- zinc-blende ZnSe (F-43m): PBEsol directionally averaged lattice thermal conductivity κ_L at 300 K 19.34 W m-1 K-1, directionally averaged lattice thermal conductivity at 300 K without isotope scattering 20.35 W m-1 K-1; vs experimental value: thermal conductivity 18 W/(m K) (polycrystal, CVD)
- Al6AsN5 (P31m): PET-OMat-S+D3(BJ) (machine-learned potential) directionally averaged lattice thermal conductivity κ_L at 300 K 39.86 W m-1 K-1, in-plane (⊥ c) lattice thermal conductivity at 300 K 37.25 W m-1 K-1, κ_ph ∥ c at 300 K 45.09 W m-1 K-1, directionally averaged lattice thermal conductivity at 300 K without isotope scattering 39.88 W m-1 K-1